DFT results

| Crystal | Symmetry | Case | Method | Remark | Result |
|---|---|---|---|---|---|
| Cu3AsSeS3 | Cm | conduction electrons | HSE06+SOC | - | Seebeck coefficient at room temperature and a carrier concentration of 1e+18 cm⁻³ -367 μV K⁻¹; Seebeck coefficient at room temperature and a carrier concentration of 1e+19 cm⁻³ -183 μV K⁻¹; Seebeck coefficient at room temperature and a carrier concentration of 1e+20 cm⁻³ -80 μV K⁻¹; Seebeck coefficient at room temperature and a carrier concentration of 1e+21 cm⁻³ -27 μV K⁻¹ |
| D024 TiPt3 | P6_3/mmc | conduction electrons | r2SCAN+SOC | The undoped crystal's own electrons and holes change the coefficient by 10 μV/K or more up to 10²¹ per cm³ at 300 K, up to 10²¹ at 600 K and up to 10²¹ at 900 K, and the second set's often at heavier doping and lower temperature too. Those values, of which some even have their sign reversed, hang on the overlap, and on giving electrons and holes the same relaxation time. HSE06 gives these bands no gap | Seebeck coefficient at room temperature and a carrier concentration of 1e+18 cm⁻³ -8 μV K⁻¹; Seebeck coefficient at room temperature and a carrier concentration of 1e+19 cm⁻³ -8 μV K⁻¹; Seebeck coefficient at room temperature and a carrier concentration of 1e+20 cm⁻³ -13 μV K⁻¹; Seebeck coefficient at room temperature and a carrier concentration of 1e+21 cm⁻³ -33 μV K⁻¹ |
| SrBi2B4O10 | P-1 | p-type transport | HSE06+SOC | - | Seebeck coefficient at room temperature and a carrier concentration of 1e+18 cm⁻³ 702 μV K⁻¹; Seebeck coefficient at room temperature and a carrier concentration of 1e+19 cm⁻³ 504 μV K⁻¹; Seebeck coefficient at room temperature and a carrier concentration of 1e+20 cm⁻³ 306 μV K⁻¹; Seebeck coefficient at room temperature and a carrier concentration of 1e+21 cm⁻³ 106 μV K⁻¹ |
| Ag2HgSnSeS3 | Cm | p-type transport | HSE06+SOC | - | Seebeck coefficient at room temperature and a carrier concentration of 1e+18 cm⁻³ 489 μV K⁻¹; Seebeck coefficient at room temperature and a carrier concentration of 1e+19 cm⁻³ 295 μV K⁻¹; Seebeck coefficient at room temperature and a carrier concentration of 1e+20 cm⁻³ 137 μV K⁻¹; Seebeck coefficient at room temperature and a carrier concentration of 1e+21 cm⁻³ 75 μV K⁻¹ |
| potassium hydroxide | P2_1/c | conduction electrons | r2SCAN+SOC | - | Seebeck coefficient at room temperature and a carrier concentration of 1e+18 cm⁻³ -395 μV K⁻¹; Seebeck coefficient at room temperature and a carrier concentration of 1e+19 cm⁻³ -205 μV K⁻¹; Seebeck coefficient at room temperature and a carrier concentration of 1e+20 cm⁻³ -64 μV K⁻¹ |
| K2Na4Be2O5 | P4_2/mnm | conduction electrons | HSE06+SOC | - | Seebeck coefficient at room temperature and a carrier concentration of 1e+18 cm⁻³ -390 μV K⁻¹; Seebeck coefficient at room temperature and a carrier concentration of 1e+19 cm⁻³ -200 μV K⁻¹; Seebeck coefficient at room temperature and a carrier concentration of 1e+20 cm⁻³ -62 μV K⁻¹ |
| RbIn3Cr2O8(OH)6 | R-3m | conduction electrons | HSE06+SOC | The electrons are so heavy that they may hop rather than move in bands, which the calculation assumes | Seebeck coefficient at room temperature and a carrier concentration of 1e+18 cm⁻³ -769 μV K⁻¹; Seebeck coefficient at room temperature and a carrier concentration of 1e+19 cm⁻³ -571 μV K⁻¹; Seebeck coefficient at room temperature and a carrier concentration of 1e+20 cm⁻³ -372 μV K⁻¹; Seebeck coefficient at room temperature and a carrier concentration of 1e+21 cm⁻³ -173 μV K⁻¹ |
| ordered AgAlSe1.5S0.5 | C2 | p-type transport | HSE06+SOC | - | Seebeck coefficient at room temperature and a carrier concentration of 1e+18 cm⁻³ 583 μV K⁻¹; Seebeck coefficient at room temperature and a carrier concentration of 1e+19 cm⁻³ 389 μV K⁻¹; Seebeck coefficient at room temperature and a carrier concentration of 1e+20 cm⁻³ 226 μV K⁻¹; Seebeck coefficient at room temperature and a carrier concentration of 1e+21 cm⁻³ 110 μV K⁻¹ |
| CaZnAsF | P4/nmm | conduction electrons | HSE06+SOC | - | Seebeck coefficient at room temperature and a carrier concentration of 1e+18 cm⁻³ -382 μV K⁻¹; Seebeck coefficient at room temperature and a carrier concentration of 1e+19 cm⁻³ -202 μV K⁻¹; Seebeck coefficient at room temperature and a carrier concentration of 1e+20 cm⁻³ -108 μV K⁻¹; Seebeck coefficient at room temperature and a carrier concentration of 1e+21 cm⁻³ -29 μV K⁻¹ |
| Sn5SeS4 | C2/m | holes | HSE06+SOC | - | Seebeck coefficient at room temperature and a carrier concentration of 1e+18 cm⁻³ 93 μV K⁻¹; Seebeck coefficient at room temperature and a carrier concentration of 1e+19 cm⁻³ 216 μV K⁻¹; Seebeck coefficient at room temperature and a carrier concentration of 1e+20 cm⁻³ 66 μV K⁻¹ |
| K(HF)(H2PO4) | P2_1/c | p-type transport | r2SCAN+SOC | The holes are so heavy that they may hop rather than move in bands, which the calculation assumes | Seebeck coefficient at room temperature and a carrier concentration of 1e+18 cm⁻³ 836 μV K⁻¹; Seebeck coefficient at room temperature and a carrier concentration of 1e+19 cm⁻³ 637 μV K⁻¹; Seebeck coefficient at room temperature and a carrier concentration of 1e+20 cm⁻³ 438 μV K⁻¹; Seebeck coefficient at room temperature and a carrier concentration of 1e+21 cm⁻³ 237 μV K⁻¹ |
| CaYCuSe2S | Cmcm | p-type transport | HSE06+SOC | - | Seebeck coefficient at room temperature and a carrier concentration of 1e+18 cm⁻³ 445 μV K⁻¹; Seebeck coefficient at room temperature and a carrier concentration of 1e+19 cm⁻³ 253 μV K⁻¹; Seebeck coefficient at room temperature and a carrier concentration of 1e+20 cm⁻³ 108 μV K⁻¹; Seebeck coefficient at room temperature and a carrier concentration of 1e+21 cm⁻³ 45 μV K⁻¹ |
| LuGaO3 | P63/mmc | electrons | r2SCAN+SOC | - | Seebeck coefficient at room temperature and a carrier concentration of 1e+18 cm⁻³ -354 μV K⁻¹; Seebeck coefficient at room temperature and a carrier concentration of 1e+19 cm⁻³ -168 μV K⁻¹; Seebeck coefficient at room temperature and a carrier concentration of 1e+20 cm⁻³ -50 μV K⁻¹ |
| lutetium oxybromide | P4/nmm | p-type transport | r2SCAN+SOC | - | Seebeck coefficient at room temperature and a carrier concentration of 1e+18 cm⁻³ 577 μV K⁻¹; Seebeck coefficient at room temperature and a carrier concentration of 1e+19 cm⁻³ 381 μV K⁻¹; Seebeck coefficient at room temperature and a carrier concentration of 1e+20 cm⁻³ 205 μV K⁻¹; Seebeck coefficient at room temperature and a carrier concentration of 1e+21 cm⁻³ 71 μV K⁻¹ |
| Ca2ZnO3 | Cmc2_1 | conduction electrons | HSE06+SOC | - | Seebeck coefficient at room temperature and a carrier concentration of 1e+18 cm⁻³ -381 μV K⁻¹; Seebeck coefficient at room temperature and a carrier concentration of 1e+19 cm⁻³ -193 μV K⁻¹; Seebeck coefficient at room temperature and a carrier concentration of 1e+20 cm⁻³ -58 μV K⁻¹ |
| 21H-silicon carbide | - | conduction electrons | r2SCAN+SOC | - | Seebeck coefficient at room temperature and a carrier concentration of 1e+18 cm⁻³ -437 μV K⁻¹; Seebeck coefficient at room temperature and a carrier concentration of 1e+19 cm⁻³ -239 μV K⁻¹; Seebeck coefficient at room temperature and a carrier concentration of 1e+20 cm⁻³ -60 μV K⁻¹ |